First-principles data

Compound & Space group & Functional & Result \\
\hline
Sm2 Te5 & Cmcm, orthorhombic & r²SCAN+rVV10 & ε$_{2}$ at 0.5 eV excluding the intraband (Drude) term 25; ε$_{2}$ at 0.75 eV excluding the intraband (Drude) term 14; ε$_{2}$ at 1 eV excluding the intraband (Drude) term 6.6; ε$_{2}$ at 1.25 eV excluding the intraband (Drude) term 4.5; ε$_{2}$ at 1.5 eV excluding the intraband (Drude) term 3.5; ε$_{2}$ at 2 eV excluding the intraband (Drude) term 2.8 \\
Au1 Pt1 Y1 & I4mm, tetragonal & r2SCAN & ε$_{2}$ at 0.5 eV excluding the intraband (Drude) term 15; ε$_{2}$ at 0.75 eV excluding the intraband (Drude) term 17; ε$_{2}$ at 1 eV excluding the intraband (Drude) term 20; ε$_{2}$ at 1.25 eV excluding the intraband (Drude) term 22; ε$_{2}$ at 1.5 eV excluding the intraband (Drude) term 24; ε$_{2}$ at 2 eV excluding the intraband (Drude) term 15 \\
HfCoAs & Pnma & r2SCAN & ε$_{2}$ at 3 eV excluding the intraband (Drude) term 16; ε$_{2}$ at 5 eV excluding the intraband (Drude) term 9.4 \\
P1 Ti1 Y1 & P4/nmm, tetragonal & r2SCAN & ε$_{2}$ at 0.5 eV excluding the intraband (Drude) term 21; ε$_{2}$ at 0.75 eV excluding the intraband (Drude) term 29; ε$_{2}$ at 1 eV excluding the intraband (Drude) term 23; ε$_{2}$ at 1.25 eV excluding the intraband (Drude) term 21; ε$_{2}$ at 1.5 eV excluding the intraband (Drude) term 19; ε$_{2}$ at 2 eV excluding the intraband (Drude) term 13 \\
Co1 Hf2 Mo1 & P4/mmm, tetragonal & r2SCAN & ε$_{2}$ at 3 eV excluding the intraband (Drude) term 18; ε$_{2}$ at 5 eV excluding the intraband (Drude) term 13 \\
C1 Mg1 Pd1 Rh2 & P4/mmm, tetragonal & r2SCAN & ε$_{2}$ at 3 eV excluding the intraband (Drude) term 12; ε$_{2}$ at 5 eV excluding the intraband (Drude) term 5.4 \\
Al4 Au2 Si1 Y1 & P4/nmm, tetragonal & r2SCAN & ε$_{2}$ at 3 eV excluding the intraband (Drude) term 19; ε$_{2}$ at 5 eV excluding the intraband (Drude) term 7.4 \\
Al1 Au6 Mg2 & P4$_{2}$/mnm, tetragonal & r2SCAN & ε$_{2}$ at 3 eV excluding the intraband (Drude) term 5.9; ε$_{2}$ at 5 eV excluding the intraband (Drude) term 4.6 \\
Cu1 Hf1 In1 & P6$_{3}$mc, hexagonal & r2SCAN & ε$_{2}$ at 3 eV excluding the intraband (Drude) term 17; ε$_{2}$ at 5 eV excluding the intraband (Drude) term 13 \\
ScAgZnGa & F-43m & r2SCAN & ε$_{2}$ at 3 eV excluding the intraband (Drude) term 12; ε$_{2}$ at 5 eV excluding the intraband (Drude) term 8.4 \\
YNi4Sn & F-43m & r2SCAN & ε$_{2}$ at 3 eV excluding the intraband (Drude) term 13; ε$_{2}$ at 5 eV excluding the intraband (Drude) term 9.6 \\
Ir4 La2 Sn3 Zn1 & P-4m2, tetragonal & r2SCAN & ε$_{2}$ at 3 eV excluding the intraband (Drude) term 12; ε$_{2}$ at 5 eV excluding the intraband (Drude) term 7.9 \\
Al4 Ir3 La2 Pt1 & P-4m2, tetragonal & r2SCAN & ε$_{2}$ at 0.5 eV excluding the intraband (Drude) term 53; ε$_{2}$ at 0.75 eV excluding the intraband (Drude) term 37; ε$_{2}$ at 1 eV excluding the intraband (Drude) term 32; ε$_{2}$ at 1.25 eV excluding the intraband (Drude) term 25; ε$_{2}$ at 1.5 eV excluding the intraband (Drude) term 24; ε$_{2}$ at 2 eV excluding the intraband (Drude) term 17 \\
Fe3 Zr5 & P4/mmm, tetragonal & r2SCAN & ε$_{2}$ at 0.5 eV excluding the intraband (Drude) term 60; ε$_{2}$ at 0.75 eV excluding the intraband (Drude) term 41; ε$_{2}$ at 1 eV excluding the intraband (Drude) term 35; ε$_{2}$ at 1.25 eV excluding the intraband (Drude) term 37; ε$_{2}$ at 1.5 eV excluding the intraband (Drude) term 34; ε$_{2}$ at 2 eV excluding the intraband (Drude) term 22 \\
Fe4 Ir1 Zr5 & P4/mmm, tetragonal & r2SCAN & ε$_{2}$ at 3 eV excluding the intraband (Drude) term 17; ε$_{2}$ at 5 eV excluding the intraband (Drude) term 13 \\
Ca2 Cu1 Pt4 Sb3 & P-4m2, tetragonal & r2SCAN & ε$_{2}$ at 3 eV excluding the intraband (Drude) term 10; ε$_{2}$ at 5 eV excluding the intraband (Drude) term 6.4 \\
Ba1 Pd1 Pt2 Si2 & P-3m1, trigonal & r2SCAN & ε$_{2}$ at 0.5 eV excluding the intraband (Drude) term 31; ε$_{2}$ at 0.75 eV excluding the intraband (Drude) term 35; ε$_{2}$ at 1 eV excluding the intraband (Drude) term 20; ε$_{2}$ at 1.25 eV excluding the intraband (Drude) term 12; ε$_{2}$ at 1.5 eV excluding the intraband (Drude) term 10; ε$_{2}$ at 2 eV excluding the intraband (Drude) term 12 \\
Pd6SnBi2 & I4mm & r2SCAN & ε$_{2}$ at 0.5 eV excluding the intraband (Drude) term 92; ε$_{2}$ at 0.75 eV excluding the intraband (Drude) term 64; ε$_{2}$ at 1 eV excluding the intraband (Drude) term 49; ε$_{2}$ at 1.25 eV excluding the intraband (Drude) term 49; ε$_{2}$ at 1.5 eV excluding the intraband (Drude) term 36; ε$_{2}$ at 2 eV excluding the intraband (Drude) term 21 \\
Fe2 Ni9 Rh1 & P4/mmm, tetragonal & r2SCAN & ε$_{2}$ at 3 eV excluding the intraband (Drude) term 14; ε$_{2}$ at 5 eV excluding the intraband (Drude) term 4.7 \\
Ca5Ag4Ge & P4/mmm & r2SCAN & ε$_{2}$ at 3 eV excluding the intraband (Drude) term 4.9; ε$_{2}$ at 5 eV excluding the intraband (Drude) term 3.7 \\
Ir2Al8Si & C2/m & r2SCAN & ε$_{2}$ at 0.5 eV excluding the intraband (Drude) term 35; ε$_{2}$ at 0.75 eV excluding the intraband (Drude) term 25; ε$_{2}$ at 1 eV excluding the intraband (Drude) term 17; ε$_{2}$ at 1.25 eV excluding the intraband (Drude) term 17; ε$_{2}$ at 1.5 eV excluding the intraband (Drude) term 21; ε$_{2}$ at 2 eV excluding the intraband (Drude) term 24 \\
N1 Pt1 Ti2 & R-3m, rhombohedral & r2SCAN & ε$_{2}$ at 3 eV excluding the intraband (Drude) term 17; ε$_{2}$ at 5 eV excluding the intraband (Drude) term 9.4 \\
Ca1 La1 Pd2 Zn2 & P-3m1, trigonal & r2SCAN & ε$_{2}$ at 0.5 eV excluding the intraband (Drude) term 65; ε$_{2}$ at 0.75 eV excluding the intraband (Drude) term 39; ε$_{2}$ at 1 eV excluding the intraband (Drude) term 30; ε$_{2}$ at 1.25 eV excluding the intraband (Drude) term 25; ε$_{2}$ at 1.5 eV excluding the intraband (Drude) term 21; ε$_{2}$ at 2 eV excluding the intraband (Drude) term 11 \\
P2 Se1 Y3 & I4/mmm, tetragonal & r2SCAN & ε$_{2}$ at 3 eV excluding the intraband (Drude) term 7.2; ε$_{2}$ at 5 eV excluding the intraband (Drude) term 8.5 \\
Bi1 Se3 Sn2 Y6 & C2/m, monoclinic & r²SCAN+rVV10 & ε$_{2}$ at 3 eV excluding the intraband (Drude) term 9.5; ε$_{2}$ at 5 eV excluding the intraband (Drude) term 8.4 \\
B2 Ni5 Sc1 & Immm, orthorhombic & r2SCAN & ε$_{2}$ at 0.5 eV excluding the intraband (Drude) term 49; ε$_{2}$ at 0.75 eV excluding the intraband (Drude) term 50; ε$_{2}$ at 1 eV excluding the intraband (Drude) term 56; ε$_{2}$ at 1.25 eV excluding the intraband (Drude) term 43; ε$_{2}$ at 1.5 eV excluding the intraband (Drude) term 34; ε$_{2}$ at 2 eV excluding the intraband (Drude) term 22 \\
Al1 Ge2 Y1 & I4/mmm, tetragonal & r2SCAN & ε$_{2}$ at 3 eV excluding the intraband (Drude) term 25; ε$_{2}$ at 5 eV excluding the intraband (Drude) term 11 \\
SnS (stannous sulfide) & P6$_{3}$mc, hexagonal & r²SCAN+rVV10 & ε$_{2}$ at 3 eV excluding the intraband (Drude) term 8.9; ε$_{2}$ at 5 eV excluding the intraband (Drude) term 15 \\
Sr2GaSn & P21/m & r2SCAN & ε$_{2}$ at 3 eV excluding the intraband (Drude) term 12; ε$_{2}$ at 5 eV excluding the intraband (Drude) term 5.4 \\
Au1 Ga1 Pt6 & P4/mmm, tetragonal & r2SCAN & ε$_{2}$ at 0.5 eV excluding the intraband (Drude) term 90; ε$_{2}$ at 0.75 eV excluding the intraband (Drude) term 63; ε$_{2}$ at 1 eV excluding the intraband (Drude) term 38; ε$_{2}$ at 1.25 eV excluding the intraband (Drude) term 32; ε$_{2}$ at 1.5 eV excluding the intraband (Drude) term 27; ε$_{2}$ at 2 eV excluding the intraband (Drude) term 22 \\
Ba2 In2 Sn1 & C2/m, monoclinic & r2SCAN & ε$_{2}$ at 3 eV excluding the intraband (Drude) term 11; ε$_{2}$ at 5 eV excluding the intraband (Drude) term 5.3 \\
Ti4GaGe7 & I-4m2 & r2SCAN & ε$_{2}$ at 0.5 eV excluding the intraband (Drude) term 41; ε$_{2}$ at 0.75 eV excluding the intraband (Drude) term 41; ε$_{2}$ at 1 eV excluding the intraband (Drude) term 38; ε$_{2}$ at 1.25 eV excluding the intraband (Drude) term 33; ε$_{2}$ at 1.5 eV excluding the intraband (Drude) term 28; ε$_{2}$ at 2 eV excluding the intraband (Drude) term 28 \\